Simulation summary

Calculations on scheelite-type BaWO4 in I41/a (on the r2SCAN structure) with r²SCAN with independent particles and HSE06's gap, where absorption reaches 1 per μm yield a calculated optical bandgap of 6.43 eV. Experiment gives Bi2Te3 (R-3m) a band gap of 0.15 eV (tellurobismuthite). With r²SCAN+rVV10 with independent particles and G0W0's gap, where absorption reaches 1 per μm, we obtain for rhombohedral Bi2Te3 in R-3m, No. 166 (structure relaxed with r2SCAN+rVV10) a calculated optical bandgap of 1.12 eV. As measured, Tl3AsS4 (Pnma) has a band gap of 1.8 eV. With G0W0 and the Wannier-Mott model, for the lowest exciton, which may be dark or indirect, we obtain for Tl3AsS4 in Pnma (on the r2SCAN+rVV10 structure) (remark: with the binding by the Wannier–Mott model) a calculated optical bandgap of 2.47 eV. With r²SCAN with independent particles and HSE06's gap, where absorption reaches 1 per μm, we obtain for AlV4S8 in F-43m (on the HSE06 structure) a calculated optical bandgap of 1.39 eV.